{"formula": "delta-yttrium sulfide", "sg": "P2₁/m, monoclinic", "case": "hole-type charge carriers", "xc": "HSE06 + SOC", "highest power factor over relaxation time (300 K) [×10¹⁰ W/(m K² s)]": 2.8, "highest power factor over relaxation time (600 K) [×10¹⁰ W/(m K² s)]": 6.0, "highest power factor over relaxation time (900 K) [×10¹⁰ W/(m K² s)]": 10}
{"formula": "zinc-blende beryllium sulfide", "case": "negative charge carriers (e⁻)", "xc": "HSE06 + SOC", "highest power factor over relaxation time (300 K) [×10¹⁰ W/(m K² s)]": 8.6, "highest power factor over relaxation time (600 K) [×10¹⁰ W/(m K² s)]": 24, "highest power factor over relaxation time (900 K) [×10¹⁰ W/(m K² s)]": 43}
{"formula": "alpha-zirconium nitride iodide", "case": "hole-type charge carriers", "xc": "HSE06 + SOC", "highest power factor over relaxation time (with a coefficient of at least 100 microvolt per K, 300 K) [×10¹⁰ W/(m K² s)]": 4.5}
{"formula": "BiAlAsO₆", "sg": "P3̄1c, trigonal", "case": "hole-type charge carriers", "xc": "HSE06 + SOC", "highest power factor over relaxation time (300 K) [×10¹⁰ W/(m K² s)]": 13, "highest power factor over relaxation time (600 K) [×10¹⁰ W/(m K² s)]": 9.3, "highest power factor over relaxation time (900 K) [×10¹⁰ W/(m K² s)]": 5.6}
{"formula": "ordered MoSe₀.₅S₁.₅", "sg": "P3m1, trigonal", "case": "negative charge carriers (e⁻)", "xc": "r²SCAN + SOC", "remark": "The undoped crystal's own electrons and holes change the coefficient by 10 μV/K or more up to 10¹⁹ per cm³ at 900 K, and the second set's often at heavier doping and lower temperature too. Those values hang on the gap, and on giving electrons and holes the same relaxation time. r2SCAN usually makes a gap too narrow. HSE06 gives these bands a gap of 1.16 eV", "highest power factor over relaxation time (300 K) [×10¹⁰ W/(m K² s)]": 13, "highest power factor over relaxation time (600 K) [×10¹⁰ W/(m K² s)]": 36, "highest power factor over relaxation time (900 K) [×10¹⁰ W/(m K² s)]": 55}
{"formula": "BaZn(CO₃)₂", "sg": "R3̄, rhombohedral", "case": "negative charge carriers (e⁻)", "xc": "HSE06 + SOC", "highest power factor over relaxation time (300 K) [×10¹⁰ W/(m K² s)]": 4.0, "highest power factor over relaxation time (600 K) [×10¹⁰ W/(m K² s)]": 11, "highest power factor over relaxation time (900 K) [×10¹⁰ W/(m K² s)]": 20}
{"formula": "(NH₄)₂NaAlF₆", "sg": "Fm3̄m, cubic", "case": "negative charge carriers (e⁻)", "xc": "r²SCAN + SOC", "highest power factor over relaxation time (300 K) [×10¹⁰ W/(m K² s)]": 3.1, "highest power factor over relaxation time (600 K) [×10¹⁰ W/(m K² s)]": 8.5, "highest power factor over relaxation time (900 K) [×10¹⁰ W/(m K² s)]": 16}
{"formula": "scandium rhodium carbide ScRh₃C", "sg": "Pm3̄m, cubic", "case": "hole-type charge carriers", "xc": "HSE06 + SOC", "highest power factor over relaxation time (with a coefficient of at least 100 microvolt per K, 600 K) [×10¹⁰ W/(m K² s)]": 67}
{"formula": "lanthanum tin sulfide La₂SnS₅", "sg": "Pbam, orthorhombic", "case": "negative charge carriers (e⁻)", "xc": "r²SCAN + SOC", "remark": "The undoped crystal's own electrons and holes change the coefficient by 10 μV/K or more up to 10¹⁹ per cm³ at 600 K and up to 10¹⁹ at 900 K, and the second set's often at heavier doping and lower temperature too. Those values hang on the gap, and on giving electrons and holes the same relaxation time. r2SCAN usually makes a gap too narrow. HSE06 gives these bands a gap of 0.60 eV", "highest power factor over relaxation time (300 K) [×10¹⁰ W/(m K² s)]": 1.6, "highest power factor over relaxation time (600 K) [×10¹⁰ W/(m K² s)]": 4.9, "highest power factor over relaxation time (900 K) [×10¹⁰ W/(m K² s)]": 11}
{"formula": "ordered Sr₀.₅Ca₀.₅Ga₂O₄", "sg": "Imm2, orthorhombic", "case": "negative charge carriers (e⁻)", "xc": "HSE06 + SOC", "highest power factor over relaxation time (300 K) [×10¹⁰ W/(m K² s)]": 2.5, "highest power factor over relaxation time (600 K) [×10¹⁰ W/(m K² s)]": 7.0, "highest power factor over relaxation time (900 K) [×10¹⁰ W/(m K² s)]": 13}
{"formula": "barium hafnium oxide Ba₂Hf₃O₈", "sg": "C2/m, monoclinic", "case": "hole-type charge carriers", "xc": "r²SCAN + SOC", "highest power factor over relaxation time (300 K) [×10¹⁰ W/(m K² s)]": 21, "highest power factor over relaxation time (600 K) [×10¹⁰ W/(m K² s)]": 29, "highest power factor over relaxation time (900 K) [×10¹⁰ W/(m K² s)]": 29}
{"formula": "B2 TiRu", "case": "hole-type charge carriers", "xc": "r²SCAN + SOC", "remark": "The undoped crystal's own electrons and holes change the coefficient by 10 μV/K or more up to 10²¹ per cm³ at 300 K, up to 10²¹ at 600 K and up to 10²¹ at 900 K, and the second set's often at heavier doping and lower temperature too. Those values hang on the overlap, and on giving electrons and holes the same relaxation time. HSE06 gives these bands no gap", "highest power factor over relaxation time (300 K) [×10¹⁰ W/(m K² s)]": 0.55, "highest power factor over relaxation time (600 K) [×10¹⁰ W/(m K² s)]": 2.3, "highest power factor over relaxation time (900 K) [×10¹⁰ W/(m K² s)]": 5.2}
{"formula": "hexagonal gallium(III) sulfide", "sg": "P6₁, hexagonal", "case": "negative charge carriers (e⁻)", "xc": "r²SCAN + SOC", "highest power factor over relaxation time (300 K) [×10¹⁰ W/(m K² s)]": 7.9, "highest power factor over relaxation time (600 K) [×10¹⁰ W/(m K² s)]": 19, "highest power factor over relaxation time (900 K) [×10¹⁰ W/(m K² s)]": 29}
{"formula": "AgSb(SO₄)₂", "sg": "R3̄, rhombohedral", "case": "hole-type charge carriers", "xc": "r²SCAN + SOC", "highest power factor over relaxation time (300 K) [×10¹⁰ W/(m K² s)]": 26, "highest power factor over relaxation time (600 K) [×10¹⁰ W/(m K² s)]": 25, "highest power factor over relaxation time (900 K) [×10¹⁰ W/(m K² s)]": 21}
{"formula": "titanite (calcium titanium silicate)", "sg": "C2/c, monoclinic", "case": "hole-type charge carriers", "xc": "HSE06 + SOC", "highest power factor over relaxation time (300 K) [×10¹⁰ W/(m K² s)]": 20, "highest power factor over relaxation time (600 K) [×10¹⁰ W/(m K² s)]": 32, "highest power factor over relaxation time (900 K) [×10¹⁰ W/(m K² s)]": 35}
{"formula": "lithium peroxide (Li₂O₂)", "sg": "C2/m, monoclinic", "case": "hole-type charge carriers", "xc": "HSE06 + SOC", "highest power factor over relaxation time (300 K) [×10¹⁰ W/(m K² s)]": 18, "highest power factor over relaxation time (600 K) [×10¹⁰ W/(m K² s)]": 52, "highest power factor over relaxation time (900 K) [×10¹⁰ W/(m K² s)]": 73}
{"formula": "ordered Sn₀.₂₅Ge₀.₇₅S", "sg": "Pm, monoclinic", "case": "negative charge carriers (e⁻)", "xc": "r²SCAN + SOC", "remark": "The undoped crystal's own electrons and holes change the coefficient by 10 μV/K or more up to 10¹⁸ per cm³ at 900 K, and the second set's often at heavier doping and lower temperature too. Those values hang on the gap, and on giving electrons and holes the same relaxation time. r2SCAN usually makes a gap too narrow. HSE06 gives these bands a gap of 1.45 eV", "highest power factor over relaxation time (with a coefficient of at least 100 microvolt per K, 300 K) [×10¹⁰ W/(m K² s)]": 10}
{"formula": "strontium lanthanum aluminate (SrLaAlO₄)", "sg": "I4mm, tetragonal", "case": "negative charge carriers (e⁻)", "xc": "HSE06 + SOC", "highest power factor over relaxation time (300 K) [×10¹⁰ W/(m K² s)]": 3.3, "highest power factor over relaxation time (600 K) [×10¹⁰ W/(m K² s)]": 9.0, "highest power factor over relaxation time (900 K) [×10¹⁰ W/(m K² s)]": 16}
{"formula": "barium dysprosium bismuth oxide Ba₂DyBiO₆", "sg": "Fm3̄m, cubic", "case": "negative charge carriers (e⁻)", "xc": "r²SCAN + SOC", "highest power factor over relaxation time (300 K) [×10¹⁰ W/(m K² s)]": 11, "highest power factor over relaxation time (600 K) [×10¹⁰ W/(m K² s)]": 28, "highest power factor over relaxation time (900 K) [×10¹⁰ W/(m K² s)]": 47}
{"formula": "Mg₃PN", "sg": "P4/mbm, tetragonal", "case": "hole-type charge carriers", "xc": "r²SCAN + SOC", "highest power factor over relaxation time (with a coefficient of at least 100 microvolt per K, 600 K) [×10¹⁰ W/(m K² s)]": 18}
{"formula": "delafossite silver aluminate", "sg": "R3̄m, rhombohedral", "case": "hole-type charge carriers", "xc": "HSE06 + SOC", "highest power factor over relaxation time (300 K) [×10¹⁰ W/(m K² s)]": 59, "highest power factor over relaxation time (600 K) [×10¹⁰ W/(m K² s)]": 100, "highest power factor over relaxation time (900 K) [×10¹⁰ W/(m K² s)]": 130}
{"formula": "calcium copper oxide CaCu₂O₂", "sg": "I4₁/amd, tetragonal", "case": "negative charge carriers (e⁻)", "xc": "r²SCAN + SOC", "highest power factor over relaxation time (300 K) [×10¹⁰ W/(m K² s)]": 4.7, "highest power factor over relaxation time (600 K) [×10¹⁰ W/(m K² s)]": 18, "highest power factor over relaxation time (900 K) [×10¹⁰ W/(m K² s)]": 38}
{"formula": "Ba2Ca2Sb2O", "sg": "I4/mmm", "case": "electrons", "xc": "r²SCAN + SOC", "remark": "The undoped crystal's own electrons and holes change the coefficient by 10 μV/K or more up to 10¹⁸ per cm³ at 600 K and up to 10¹⁸ at 900 K, and the second set's often at heavier doping and lower temperature too. Those values hang on the gap, and on giving electrons and holes the same relaxation time. r2SCAN usually makes a gap too narrow. HSE06 gives these bands a gap of 0.72 eV", "highest power factor over relaxation time (300 K) [×10¹⁰ W/(m K² s)]": 2.7, "highest power factor over relaxation time (600 K) [×10¹⁰ W/(m K² s)]": 7.0, "highest power factor over relaxation time (900 K) [×10¹⁰ W/(m K² s)]": 12}
{"formula": "C₂H₈Li₂N₁₀O₃", "sg": "P1̄, triclinic", "case": "hole-type charge carriers", "xc": "HSE06 + SOC", "remark": "The holes are so heavy that they may hop rather than move in bands, which the calculation assumes", "highest power factor over relaxation time (300 K) [×10¹⁰ W/(m K² s)]": 2.5, "highest power factor over relaxation time (600 K) [×10¹⁰ W/(m K² s)]": 1.7, "highest power factor over relaxation time (900 K) [×10¹⁰ W/(m K² s)]": 1.7}
{"formula": "K₂Mg(NH₂)₄", "sg": "P2₁/c, monoclinic", "case": "hole-type charge carriers", "xc": "HSE06 + SOC", "remark": "The holes are so heavy that they may hop rather than move in bands, which the calculation assumes", "highest power factor over relaxation time (300 K) [×10¹⁰ W/(m K² s)]": 8.9, "highest power factor over relaxation time (600 K) [×10¹⁰ W/(m K² s)]": 7.9, "highest power factor over relaxation time (900 K) [×10¹⁰ W/(m K² s)]": 6.5}
{"formula": "strontium metavanadate (SrV₂O₆)", "sg": "C222, orthorhombic", "case": "negative charge carriers (e⁻)", "xc": "r²SCAN + SOC", "highest power factor over relaxation time (300 K) [×10¹⁰ W/(m K² s)]": 9.9, "highest power factor over relaxation time (600 K) [×10¹⁰ W/(m K² s)]": 16, "highest power factor over relaxation time (900 K) [×10¹⁰ W/(m K² s)]": 17}
{"formula": "BrCl", "sg": "Cmcm", "case": "electrons", "xc": "r²SCAN + SOC", "highest power factor over relaxation time (300 K) [×10¹⁰ W/(m K² s)]": 21, "highest power factor over relaxation time (600 K) [×10¹⁰ W/(m K² s)]": 43, "highest power factor over relaxation time (900 K) [×10¹⁰ W/(m K² s)]": 52}
{"formula": "Cu2HgSiSe2S2", "sg": "C2", "case": "electrons", "xc": "HSE06 + SOC", "highest power factor over relaxation time (300 K) [×10¹⁰ W/(m K² s)]": 3.6, "highest power factor over relaxation time (600 K) [×10¹⁰ W/(m K² s)]": 13, "highest power factor over relaxation time (900 K) [×10¹⁰ W/(m K² s)]": 25}
{"formula": "calcium metagermanate (CaGeO₃)", "sg": "C2/c, monoclinic", "case": "negative charge carriers (e⁻)", "xc": "HSE06 + SOC", "highest power factor over relaxation time (300 K) [×10¹⁰ W/(m K² s)]": 2.7, "highest power factor over relaxation time (600 K) [×10¹⁰ W/(m K² s)]": 7.5, "highest power factor over relaxation time (900 K) [×10¹⁰ W/(m K² s)]": 13}
{"formula": "stannite Cu₂HgSnTe₄", "case": "negative charge carriers (e⁻)", "xc": "HSE06 + SOC", "highest power factor over relaxation time (300 K) [×10¹⁰ W/(m K² s)]": 3.8, "highest power factor over relaxation time (600 K) [×10¹⁰ W/(m K² s)]": 11, "highest power factor over relaxation time (900 K) [×10¹⁰ W/(m K² s)]": 19}
{"formula": "ordered Cd₀.₅Zn₀.₅Te", "sg": "R3m, rhombohedral", "case": "hole-type charge carriers", "xc": "HSE06 + SOC", "highest power factor over relaxation time (300 K) [×10¹⁰ W/(m K² s)]": 5.1, "highest power factor over relaxation time (600 K) [×10¹⁰ W/(m K² s)]": 16, "highest power factor over relaxation time (900 K) [×10¹⁰ W/(m K² s)]": 29}
{"formula": "As₂SeS₂", "sg": "R3̄m, rhombohedral", "case": "negative charge carriers (e⁻)", "xc": "HSE06 + SOC", "highest power factor over relaxation time (with a coefficient of at least 100 microvolt per K, 300 K) [×10¹⁰ W/(m K² s)]": 7.0}